DFT results

V4Cu3YO12 (space group C2/m) / DFT-HSE06 / sizes of the largest moments within atomic spheres (V) 1.33 μB / sizes of the largest moments within atomic spheres (Cu) 0.70 μB
Ga3Rh2NiZr3 (space group P-62m) / DFT-r2SCAN (remark: metallic, and in good metals electrons carry most of the heat) / bulk over shear modulus 2.54 / longitudinal sound speed 5.39 km/s / transverse sound speed 2.74 km/s / mean sound speed 3.07 km/s / Debye temperature 359 K / minimum lattice thermal conductivity 0.93 W/(m K)
monolayer MoSSe (S side down) on Al(111) / r2SCAN+rVV10 with HSE06 band edges (remark: this method failed a lab check: a barrier's change between two contacts, against spectra) / electron barrier 0.288 eV / hole barrier 1.659 eV
InAg2Mg (space group P6_3/mmc) / DFT-r2SCAN / field gradient Vzz (Mg) 2.28 ×10²¹ V/m² / field gradient's asymmetry (Mg) 0.00 / quadrupole coupling size (Mg) 11.0 MHz / highest NQR line (Mg) 3.29 MHz / field gradient Vzz (Ag) -4.94 ×10²¹ V/m² / field gradient's asymmetry (Ag) 0.00
Zn9Ag2Sr3 (space group Immm) / DFT-r2SCAN / nearest neighbours (Zn–Zn) 2.62 Å / nearest neighbours (Ag–Zn) 2.68 Å / nearest neighbours (Sr–Zn) 3.15 Å
Ti4AlGe2AsO16 (space group Pmma) / r2SCAN+rVV10 / shear modulus 134 GPa / Young's modulus 341 GPa
TaMnS4 (space group P2/m) / r2SCAN + spin-orbit coupling / spin magnetisation 0.38 T
Cd2SnTl2Te4 (space group C2/m), on the lattice of Tl2SnZn2Te4 / DFT-PBEsol / lowest optical phonon at the zone centre (negative if imaginary) 34.51 cm⁻¹
Al7Cu2Ca3 (space group R-3m) / DFT-r2SCAN / density 3.17 g/cm³ / energy above competing phases 3 meV/atom / cohesive energy 3.62 eV/atom / states at Fermi level 0.36 per eV per atom
Ni3GeS4 (space group C2) / DFT-r2SCAN / nearest neighbours (Ni–S) 2.19 Å / nearest neighbours (Ge–S) 2.27 Å
La2I5 (space group P2_1/m) / r2SCAN+rVV10 / hole density of states mass 8.1 m_e / effective density of valence states at 300 K 5.8e+20 per cm³ / distance to the next valence band of its spin 0.00 eV
Co16VY2 (space group R3m) / r2SCAN + spin-orbit coupling / spin magnetisation 1.18 T
Fm-3m CaS(100) on P4/nmm LaCuOS(001) / r2SCAN+rVV10 / work of separation 1.40 J/m² / shortest distance across 2.26 Å / interface dipole -0.691 eV
AlGa2N3 (space group Imm2) / DFT-r2SCAN / bulk modulus 201 GPa
SnY2Te4 (space group C2/m) / r2SCAN + spin-orbit coupling (remark: The undoped crystal's own electrons and holes change the coefficient by 10 μV/K or more up to 10¹⁸ per cm³ at 600 K and up to 10¹⁹ at 900 K, and the second set's often at heavier doping and lower temperature too. Those values, of which some even have their sign reversed, hang on the gap, and on giving electrons and holes the same relaxation time. r2SCAN usually makes a gap too narrow. HSE06 gives these bands a gap of 0.77 eV) / undoped conductivity over relaxation time (third, 300 K) 3.8e-05 ×10¹⁸ per Ω m s / undoped conductivity over relaxation time (third, 600 K) 0.026 ×10¹⁸ per Ω m s / undoped conductivity over relaxation time (third, 900 K) 0.28 ×10¹⁸ per Ω m s
orthorhombic Ag2SeO4 (111) covered by tetragonal RuO2 (100) / r2SCAN+rVV10 with HSE06 band edges (remark: this method failed a lab check: a barrier's change between two metals on one substrate) / electron barrier 0.92 eV / hole barrier 1.11 eV